Simulation summary

With r2SCAN+rVV10, we obtain for monoclinic As<sub>2</sub>Ba<sub>2</sub>Te<sub>5</sub> [P2<sub>1</sub>] a unit-cell volume of 1250 Å³ and a number of atoms in the cell of 36. Calculations on rhombohedral Li<sub>2</sub>O<sub>6</sub>SiW [R3] with DFT (r2SCAN) yield a volume of the unit cell (hexagonal axes) of 267.0 Å³ and a number of formula units Z of 3. With DFT (PBEsol), we obtain for Cu3AgZn2Si2Se8 [C2] a unit cell volume of 687.4 Å³ and a number of atoms in the cell of 32. With SCAN, we obtain for trigonal F<sub>6</sub>HfNa<sub>2</sub> [P-31m] a cell volume V of 122.9 Å³, a number of atoms in the cell of 9 and a volume per atom of 13.66 Å³. Calculations on TlAlPAs [R3m] with SevenNet-l3i5 (machine-learned potential) yield a volume of the conventional unit cell (hexagonal axes) of 623.3 Å³ and a number of atoms in the cell of 24. With PET-OMAD-S (machine-learned potential), we obtain for ZnSiN2 [P-6m2] a conventional cell volume of 39.84 Å³, a number of formula units Z of 1 and a volume per atom of 9.959 Å³. With r2SCAN+D4, we obtain for monoclinic F<sub>2</sub>Hg<sub>2</sub>O<sub>2</sub>Se [P2/c] a unit-cell volume (Z = 2) of 248.1 Å³. Calculations on HfZr2S2Se4 [P3m1] with HSE06+D3(BJ) yield a cell volume (Z = 1) of 206.4 Å³ and a volume per atom of 22.93 Å³. With SevenNet-l3i5 (machine-learned potential), we obtain for orthorhombic FeP<sub>2</sub>Ru [Imm2] (remark: doubtful: it relaxed to a cell whose proportions differ from the given one's by over 8%) a volume of the unit cell of 98.50 Å³ and a number of atoms in the cell of 8. With DFT (PBEsol), we obtain for nickeline (NiAs) [P63/mmc] a cell volume V of 55.54 Å³ and a number of atoms in the cell of 4. Calculations on tetragonal As<sub>2</sub>EuFe<sub>2</sub> [I4/mmm] with DFT (r2SCAN) yield a conventional cell volume of 190.9 Å³ and a number of formula units Z of 2. With optB88-vdW, we obtain for monoclinic ReSeTe [Pm] a conventional cell volume of 287.5 Å³ and a number of formula units Z of 4.